Crystal & Space group & Theory & Largest local moment [μB] & Saturation magnetization [T] & Energy of the lowest non-ferromagnetic order relative to the ferromagnetic state [meV per magnetic atom] \\
\hline
BiMn2O2(PO4) & Cmc21 & r2SCAN+U & 4.14 & 0.00 & -16 \\